Mo₂IrCo₅ intermetallic [Amm2, orthorhombic]
functional: mBEEF
volume of the unit cell (16 atoms): 188.2 Å³

BaCu₂InSe₃S [Cm, monoclinic]
functional: DFT-PBEsol
conventional cell volume: 379.4 Å³
number of formula units Z: 2